r2SCAN + SOC predicts that electrons in Ga4GeSb2Se (I-42m) (remark: The undoped crystal's own electrons and holes change the coefficient by 10 μV/K or more up to 10¹⁸ per cm³ at 600 K and up to 10¹⁹ at 900 K, and the second set's often at heavier doping and lower temperature too. Those values hang on the gap, and on giving electrons and holes the same relaxation time. r2SCAN usually makes a gap too narrow. HSE06 gives these bands a gap of 0.58 eV) has a max. power factor/τ (T = 300 K) of 3.7 ×10¹⁰ W/(m K² s), a max. power factor/τ (T = 600 K) of 13 ×10¹⁰ W/(m K² s) and a max. power factor/τ (T = 900 K) of 28 ×10¹⁰ W/(m K² s).
r2SCAN+rVV10 gives barium strontium telluride (Ba3SrTe4) (No. 65) a strontium electric field gradient (V_zz) of 0.27 ×10²¹ V/m², an asymmetry parameter η of the Sr EFG tensor of 0.54, a magnitude of C_Q(Sr) of 2.00 MHz and a position of the highest-frequency peak in the strontium NQR spectrum of 0.324 MHz.
r²SCAN predicts that Cu3(PO4)2 (No. 2) (at 600 K) has a median phonon mean free path for heat conduction of 5.7 nm, a median phonon group velocity (heat-carrying modes) of 2.9 km s⁻¹ and a median τ of heat-carrying phonons of 2.3 ps.
r²SCAN predicts that cobalt silicide (CoSi2) (No. 64) has a closest Co–Si contact distance of 2.31 Å.